| crystal | symmetry | method | result |
|---|---|---|---|
| Ca6RhAg2 | #189 | r²SCAN | Ca-3d N(E_F) per eV per Ca atom 0.32; Rh-4d N(E_F) per eV per Rh atom 0.20; Ag-4d N(E_F) per eV per Ag atom 0.018 |
| CaTiNbIr2 | #119 | r²SCAN | Ca-3d N(E_F) per eV per Ca atom 0.29; Ti-3d N(E_F) per eV per Ti atom 0.78; Nb-4d N(E_F) per eV per Nb atom 0.86; Ir-5d N(E_F) per eV per Ir atom 0.21 |
| AuSb | #8 | r²SCAN | Au-5d N(E_F) per eV per Au atom 0.085; Sb-5s N(E_F) per eV per Sb atom 0.033; Sb-5p N(E_F) per eV per Sb atom 0.43 |
| Ca3Pt7Si4 | #12 | r²SCAN | Ca-3d N(E_F) per eV per Ca atom 0.24; Pt-5d N(E_F) per eV per Pt atom 0.25; Si-3p N(E_F) per eV per Si atom 0.42 |
| YCo3Al2 | #191 | r²SCAN | Y-4d N(E_F) per eV per Y atom 0.36; Co-3d N(E_F) per eV per Co atom 0.65; Al-3p N(E_F) per eV per Al atom 0.22 |
| Ti3VC4 | #139 | r²SCAN | Ti-3d N(E_F) per eV per Ti atom 0.28; V-3d N(E_F) per eV per V atom 0.82; C-2p N(E_F) per eV per C atom 0.15 |
| TiRhIrGe | #119 | r²SCAN | Ti-3d N(E_F) per eV per Ti atom 0.30; Rh-4d N(E_F) per eV per Rh atom 0.17; Ir-5d N(E_F) per eV per Ir atom 0.11; Ge-4s N(E_F) per eV per Ge atom 0.004; Ge-4p N(E_F) per eV per Ge atom 0.10 |
| Ca3InBi2N | #71 | r2SCAN+rVV10 | Ca-3d N(E_F) per eV per Ca atom 0.025; In-5s N(E_F) per eV per In atom 0.085; In-5p N(E_F) per eV per In atom 0.016; Bi-6s N(E_F) per eV per Bi atom 0.001; Bi-6p N(E_F) per eV per Bi atom 0.19; N-2p N(E_F) per eV per N atom 0.070 |
| Ta4Nb5V | #123 | r²SCAN | Ta-5d N(E_F) per eV per Ta atom 1.05; Nb-4d N(E_F) per eV per Nb atom 1.12; V-3d N(E_F) per eV per V atom 1.10 |
| MnPt5Sb | P4/mmm | r²SCAN | Mn-3d N(E_F) per eV per Mn atom 0.19; Pt-5d N(E_F) per eV per Pt atom 0.39; Sb-5s N(E_F) per eV per Sb atom 0.046; Sb-5p N(E_F) per eV per Sb atom 0.28 |
| LaPdZn3 | #194 | r²SCAN | La-5d N(E_F) per eV per La atom 1.06; La-4f N(E_F) per eV per La atom 0.12; Pd-4d N(E_F) per eV per Pd atom 0.26; Zn-3d N(E_F) per eV per Zn atom 0.009 |
| Sc4SnSiN | #63 | r²SCAN | Sc-3d N(E_F) per eV per Sc atom 1.16; Sn-5s N(E_F) per eV per Sn atom 0.009; Sn-5p N(E_F) per eV per Sn atom 0.11; Si-3p N(E_F) per eV per Si atom 0.12; N-2p N(E_F) per eV per N atom 0.050 |